Simulation summary

crystal; space group; theory; result
Ca2LaPtO6; P21/c; DFT-r2SCAN; "energy above the ground-state hull 111 meV per atom; cohesive energy E_c 5.47 eV per atom; D(E_F) 0.33 per eV per atom; γ_bare 7.8 mJ/(mol K²); crystal density 6.17 g cm⁻³; heat of formation with spin-orbit effects included -2.411 eV per atom"
barium mercury phosphide (Ba₃Hg₂P₄); C2/m; r²SCAN+rVV10; "energy above the ground-state hull 28 meV per atom; cohesive energy E_c 3.39 eV per atom; D(E_F) 0.08 per eV per atom; γ_bare 1.71 mJ/(mol K²); crystal density 6.32 g cm⁻³; heat of formation with spin-orbit effects included -0.918 eV per atom"
cesium mercury bromide (Cs₄Hg₃Br₁₀); I4/mmm; r²SCAN+rVV10; "energy above the ground-state hull 9 meV per atom; cohesive energy E_c 2.47 eV per atom; D(E_F) 0.08 per eV per atom; γ_bare 3.4 mJ/(mol K²); crystal density 5.26 g cm⁻³; heat of formation with spin-orbit effects included -1.276 eV per atom"
Y-Ru-Al compound Y₂Ru₂Al; C2/c; DFT-r2SCAN; "energy above the ground-state hull 6 meV per atom; cohesive energy E_c 5.38 eV per atom; D(E_F) 0.66 per eV per atom; γ_bare 7.80 mJ/(mol K²); crystal density 6.67 g cm⁻³"
Ti2TaC2; C2/c; DFT-r2SCAN; "energy above the ground-state hull 71 meV per atom; cohesive energy E_c 7.32 eV per atom; D(E_F) 0.40 per eV per atom; γ_bare 4.75 mJ/(mol K²); crystal density 8.02 g cm⁻³; heat of formation with spin-orbit effects included -0.806 eV per atom"
La₄RhPSe₂; P2/m; r²SCAN+rVV10; "energy above the ground-state hull 81 meV per atom; cohesive energy E_c 5.71 eV per atom; D(E_F) 0.83 per eV per atom; γ_bare 15.60 mJ/(mol K²); crystal density 6.33 g cm⁻³"
potassium copper protactinium selenide (KCuPaSe₄); P2₁/m; r²SCAN+rVV10; "energy above the ground-state hull 0.0 meV per atom; cohesive energy E_c 4.45 eV per atom; D(E_F) 0.12 per eV per atom; γ_bare 2.03 mJ/(mol K²); crystal density 6.20 g cm⁻³; heat of formation with spin-orbit effects included -1.215 eV per atom"
hafnium platinum antimonide (HfPt₆Sb); P4/mmm; DFT-r2SCAN; "energy above the ground-state hull 74 meV per atom; cohesive energy E_c 6.01 eV per atom; D(E_F) 0.41 per eV per atom; γ_bare 7.76 mJ/(mol K²); crystal density 18.61 g cm⁻³; heat of formation with spin-orbit effects included -0.604 eV per atom"
scandium vanadium germanide (ScV₅Ge₅); C2/m; DFT-r2SCAN; "energy above the ground-state hull 16 meV per atom; cohesive energy E_c 4.73 eV per atom; D(E_F) 0.54 per eV per atom; γ_bare 14.0 mJ/(mol K²); crystal density 6.73 g cm⁻³"
Sc-Pt compound Sc₅Pt₃; P4/ncc; DFT-r2SCAN; "energy above the ground-state hull 22 meV per atom; cohesive energy E_c 5.74 eV per atom; D(E_F) 0.81 per eV per atom; γ_bare 15.20 mJ/(mol K²); crystal density 8.43 g cm⁻³; heat of formation with spin-orbit effects included -1.088 eV per atom"
Sc-Mg-Pd-Zn compound Sc₄MgPd₂Zn; R3̄m; DFT-r2SCAN; "energy above the ground-state hull 45 meV per atom; cohesive energy E_c 3.97 eV per atom; D(E_F) 0.63 per eV per atom; γ_bare 11.92 mJ/(mol K²); crystal density 5.27 g cm⁻³"
Ni7In3; C2/m; DFT-r2SCAN; "energy above the ground-state hull 96 meV per atom; cohesive energy E_c 4.01 eV per atom; D(E_F) 0.49 per eV per atom; γ_bare 11.5 mJ/(mol K²); crystal density 9.55 g cm⁻³"
Ti2N2F; I4/mmm; DFT-r2SCAN; "energy above the ground-state hull 0.0 meV per atom; cohesive energy E_c 6.29 eV per atom; D(E_F) 0.39 per eV per atom; γ_bare 4.55 mJ/(mol K²); crystal density 4.51 g cm⁻³"
cesium beryllium bromide (Cs₃Be₂Br₈); R3̄m; r²SCAN+rVV10; "energy above the ground-state hull 71 meV per atom; cohesive energy E_c 3.17 eV per atom; D(E_F) 1.07 per eV per atom; γ_bare 32.9 mJ/(mol K²); crystal density 3.99 g cm⁻³"
Hf-Pd-Au compound HfPd₂Au₂; C2/m; DFT-r2SCAN; "energy above the ground-state hull 5 meV per atom; cohesive energy E_c 4.90 eV per atom; D(E_F) 0.43 per eV per atom; γ_bare 5.05 mJ/(mol K²); crystal density 15.58 g cm⁻³; heat of formation with spin-orbit effects included -0.627 eV per atom"
yttrium cobalt copper carbide (Y₂CoCuC); P4/mmm; DFT-r2SCAN; "energy above the ground-state hull 1 meV per atom; cohesive energy E_c 5.21 eV per atom; D(E_F) 0.42 per eV per atom; γ_bare 5.00 mJ/(mol K²); crystal density 5.91 g cm⁻³"
cobalt copper tin germanide (Co₂CuSnGe); Pmma; DFT-r2SCAN; "energy above the ground-state hull 47 meV per atom; cohesive energy E_c 4.09 eV per atom; D(E_F) 0.44 per eV per atom; γ_bare 5.25 mJ/(mol K²); crystal density 8.90 g cm⁻³; heat of formation with spin-orbit effects included 0.006 eV per atom"
vanadium manganese silicide (V₅MnSi₂); P4̄m2; DFT-r2SCAN; "energy above the ground-state hull 0.0 meV per atom; cohesive energy E_c 5.00 eV per atom; D(E_F) 0.50 per eV per atom; γ_bare 9.52 mJ/(mol K²); crystal density 6.11 g cm⁻³"
titanium niobium carbide (Ti₃NbC₄); Cmmm; DFT-r2SCAN; "energy above the ground-state hull 1 meV per atom; cohesive energy E_c 7.29 eV per atom; D(E_F) 0.23 per eV per atom; γ_bare 4.24 mJ/(mol K²); crystal density 5.66 g cm⁻³"
La-Mg-Ni-Ga compound LaMgNiGa₂; Imm2; DFT-r2SCAN; "energy above the ground-state hull 71 meV per atom; cohesive energy E_c 3.69 eV per atom; D(E_F) 0.56 per eV per atom; γ_bare 6.55 mJ/(mol K²); crystal density 6.07 g cm⁻³"
Ca-Al-Sn compound Ca₂AlSn; P2₁/m; DFT-r2SCAN; "energy above the ground-state hull 63 meV per atom; cohesive energy E_c 3.30 eV per atom; D(E_F) 0.39 per eV per atom; γ_bare 3.68 mJ/(mol K²); crystal density 3.19 g cm⁻³; heat of formation with spin-orbit effects included -0.549 eV per atom"
iron nickel antimonide (Fe₂Ni₉Sb); P4/mmm; DFT-r2SCAN; "energy above the ground-state hull 27 meV per atom; cohesive energy E_c 4.58 eV per atom; D(E_F) 0.55 per eV per atom; γ_bare 15.5 mJ/(mol K²); crystal density 9.20 g cm⁻³; heat of formation with spin-orbit effects included -0.102 eV per atom"
La-Pd-Ga compound La₄Pd₂Ga₅; P2/m; DFT-r2SCAN; "energy above the ground-state hull 177 meV per atom; cohesive energy E_c 4.13 eV per atom; D(E_F) 0.67 per eV per atom; γ_bare 17.3 mJ/(mol K²); crystal density 6.99 g cm⁻³"
Zr-Ag-In compound Zr₃Ag₂In₄; C2/m; DFT-r2SCAN; "energy above the ground-state hull 63 meV per atom; cohesive energy E_c 3.87 eV per atom; D(E_F) 0.41 per eV per atom; γ_bare 8.73 mJ/(mol K²); crystal density 8.30 g cm⁻³"
VAu2; Immm; DFT-r2SCAN; "energy above the ground-state hull 0.0 meV per atom; cohesive energy E_c 4.01 eV per atom; D(E_F) 0.44 per eV per atom; γ_bare 3.09 mJ/(mol K²); crystal density 14.76 g cm⁻³; heat of formation with spin-orbit effects included -0.192 eV per atom"
NiPSe; Pmn21; DFT-r2SCAN; "energy above the ground-state hull 54 meV per atom; cohesive energy E_c 3.85 eV per atom; D(E_F) 0.60 per eV per atom; γ_bare 4.26 mJ/(mol K²); crystal density 5.89 g cm⁻³"
zirconium titanium germanide (ZrTiGe); P4/nmm; DFT-r2SCAN; "energy above the ground-state hull 0.0 meV per atom; cohesive energy E_c 5.58 eV per atom; D(E_F) 0.45 per eV per atom; γ_bare 3.15 mJ/(mol K²); crystal density 6.43 g cm⁻³"
Rh-Ir-Pd-Pt compound RhIrPdPt; R3m; DFT-r2SCAN; "energy above the ground-state hull 60 meV per atom; cohesive energy E_c 5.56 eV per atom; D(E_F) 1.29 per eV per atom; γ_bare 12.16 mJ/(mol K²); crystal density 17.04 g cm⁻³; heat of formation with spin-orbit effects included 0.011 eV per atom"
lanthanum tin nitride (La₃SnN); P6₃/mmc; r²SCAN+rVV10; "energy above the ground-state hull 35 meV per atom; cohesive energy E_c 5.34 eV per atom; D(E_F) 0.62 per eV per atom; γ_bare 7.30 mJ/(mol K²); crystal density 6.88 g cm⁻³; heat of formation with spin-orbit effects included -1.151 eV per atom"
SrTi3Bi4; Fmmm; r²SCAN+rVV10; "energy above the ground-state hull 0.0 meV per atom; cohesive energy E_c 3.88 eV per atom; D(E_F) 0.33 per eV per atom; γ_bare 6.32 mJ/(mol K²); crystal density 8.88 g cm⁻³; heat of formation with spin-orbit effects included -0.484 eV per atom"
V₈Al₄CN₃; P3̄m1; DFT-r2SCAN; "energy above the ground-state hull 28 meV per atom; cohesive energy E_c 5.42 eV per atom; D(E_F) 0.56 per eV per atom; γ_bare 21.0 mJ/(mol K²); crystal density 5.07 g cm⁻³"
Ca-Pd-Ga compound Ca₂Pd₄Ga₃; Cmce; DFT-r2SCAN; "energy above the ground-state hull 5 meV per atom; cohesive energy E_c 4.03 eV per atom; D(E_F) 0.38 per eV per atom; γ_bare 8.01 mJ/(mol K²); crystal density 7.36 g cm⁻³"